First-principles data

tetragonal Sc4MgNi5 intermetallic in P4/mmm / r²SCAN / elastic constant (C11) 167 GPa / elastic constant (C12) 85.6 GPa / elastic constant (C13) 79.9 GPa / elastic constant (C33) 169 GPa / elastic constant (C44) 51.4 GPa / elastic constant (C66) 58.5 GPa
monoclinic Sr2Ag2Au intermetallic in C2/m / r²SCAN / elastic constant (C44) 21.2 GPa / elastic constant (C55) 18.1 GPa / elastic constant (C66) 18.5 GPa / elastic constant (C15) 6.9 GPa / elastic constant (C25) 8.6 GPa / elastic constant (C35) 3.5 GPa
K3Mn2Cl7 in I4/mmm / r2SCAN+U+rVV10 / elastic constant (C11) 56.6 GPa / elastic constant (C12) 14.1 GPa / elastic constant (C13) 17.5 GPa / elastic constant (C33) 53.0 GPa / elastic constant (C44) 9.2 GPa / elastic constant (C66) 13.4 GPa
hexagonal La3AgIn3Ge2 (lanthanum silver indium germanide) in P-62m / r²SCAN / elastic constant (C11) 90.8 GPa / elastic constant (C12) 50.6 GPa / elastic constant (C13) 47.5 GPa / elastic constant (C33) 122 GPa / elastic constant (C44) 48.8 GPa
tetragonal Mn2Pt9Al intermetallic in P4/mmm / r²SCAN / elastic constant (C11) 320 GPa / elastic constant (C12) 188 GPa / elastic constant (C13) 190 GPa / elastic constant (C33) 323 GPa / elastic constant (C44) 108 GPa / elastic constant (C66) 109 GPa
PdP4 in P21/c / r²SCAN / elastic constant (C46) -7.9 GPa
Cu3Au-type ScPt3 / r²SCAN / elastic constant (C11) 318 GPa / elastic constant (C12) 169 GPa / elastic constant (C44) 117 GPa
monoclinic HgCd2S3 (mercury cadmium sulfide) in Cc / r2SCAN+rVV10 and r2SCAN / elastic constant (C11) 88.3 GPa / elastic constant (C12) 52.5 GPa / elastic constant (C13) 47.6 GPa / elastic constant (C22) 88.2 GPa / elastic constant (C23) 47.7 GPa / elastic constant (C33) 93.8 GPa
rhombohedral Mg2HfSnO6 (magnesium hafnium tin oxide) in R3 / r²SCAN / elastic constant (C11) 316 GPa / elastic constant (C12) 123 GPa / elastic constant (C13) 105 GPa / elastic constant (C33) 283 GPa / elastic constant (C44) 104 GPa / elastic constant (C14) 3.1 GPa
AsP2 in C2/m / r2SCAN+rVV10 / elastic constant (C11) 38.6 GPa / elastic constant (C12) 7.2 GPa / elastic constant (C13) 19.9 GPa / elastic constant (C22) 152 GPa / elastic constant (C23) 9.8 GPa / elastic constant (C33) 36.3 GPa
monoclinic Cu6Zn3Sn3Se4S8 in Cm / r²SCAN / elastic constant (C44) 41.4 GPa / elastic constant (C55) 40.5 GPa / elastic constant (C66) 17.2 GPa / elastic constant (C15) 0.0 GPa / elastic constant (C25) 0.0 GPa / elastic constant (C35) -0.2 GPa
rhombohedral Pt3GaB (platinum gallium boride) in R32 / r²SCAN / elastic constant (C11) 245 GPa / elastic constant (C12) 171 GPa / elastic constant (C13) 135 GPa / elastic constant (C33) 308 GPa / elastic constant (C44) 20.6 GPa / elastic constant (C14) 3.1 GPa
1T-MoS2 in P-3m1 / r2SCAN+rVV10 / elastic constant (C11) 191 GPa / elastic constant (C12) 7.9 GPa / elastic constant (C13) 28.0 GPa / elastic constant (C33) 45.0 GPa / elastic constant (C44) 18.1 GPa / elastic constant (C14) -8.7 GPa
monoclinic Y4AlTeSe2 in P2/m / r2SCAN+rVV10 / elastic constant (C44) 58.5 GPa / elastic constant (C55) 55.3 GPa / elastic constant (C66) 42.6 GPa / elastic constant (C15) -17.1 GPa / elastic constant (C25) 25.9 GPa / elastic constant (C35) 6.2 GPa
orthorhombic CsMoO3(IO3) in Pna21 / r²SCAN / elastic constant (C11) 49.6 GPa / elastic constant (C12) 17.8 GPa / elastic constant (C13) 20.3 GPa / elastic constant (C22) 68.6 GPa / elastic constant (C23) 22.3 GPa / elastic constant (C33) 81.5 GPa
hexagonal Ti4InC2S in P-6m2 / r²SCAN / elastic constant (C11) 331 GPa / elastic constant (C12) 76.7 GPa / elastic constant (C13) 72.8 GPa / elastic constant (C33) 304 GPa / elastic constant (C44) 115 GPa
cubic Lu2ZnO4 (lutetium zinc oxide) in Fd-3m / r²SCAN / elastic constant (C11) 227 GPa / elastic constant (C12) 102 GPa / elastic constant (C44) 78.4 GPa
orthorhombic La4NiPt3 intermetallic in Pmm2 / r²SCAN / elastic constant (C44) 32.1 GPa / elastic constant (C55) 15.3 GPa / elastic constant (C66) 25.4 GPa
orthorhombic Zn13Ga3 intermetallic in Amm2 / r²SCAN (remark: elastically unstable) / elastic constant (C11) 241 GPa / elastic constant (C12) 33.8 GPa / elastic constant (C13) 39.2 GPa / elastic constant (C22) 96.6 GPa / elastic constant (C23) 64.4 GPa / elastic constant (C33) 51.0 GPa
monoclinic Sc3Zn2In4 intermetallic in C2/m / r²SCAN / elastic constant (C46) 4.3 GPa
monoclinic Ba8Pd3Pt2 intermetallic in C2/m / r²SCAN / elastic constant (C44) 7.4 GPa / elastic constant (C55) 8.2 GPa / elastic constant (C66) 10.8 GPa / elastic constant (C15) -0.5 GPa / elastic constant (C25) 1.0 GPa / elastic constant (C35) 1.0 GPa
PbBi2Nb2O9 in Cmc21 / r²SCAN / elastic constant (C11) 110 GPa / elastic constant (C12) 53.6 GPa / elastic constant (C13) 30.9 GPa / elastic constant (C22) 176 GPa / elastic constant (C23) 10.8 GPa / elastic constant (C33) 125 GPa
Mg3Hf2TiN6 in C2/m / r²SCAN / elastic constant (C44) 126 GPa / elastic constant (C55) 179 GPa / elastic constant (C66) 177 GPa / elastic constant (C15) -7.4 GPa / elastic constant (C25) 19.1 GPa / elastic constant (C35) 39.4 GPa
monoclinic Y4SbPSe2 in P2/m / r2SCAN+rVV10 / elastic constant (C44) 68.0 GPa / elastic constant (C55) 64.9 GPa / elastic constant (C66) 52.5 GPa / elastic constant (C15) -22.7 GPa / elastic constant (C25) 22.0 GPa / elastic constant (C35) 0.8 GPa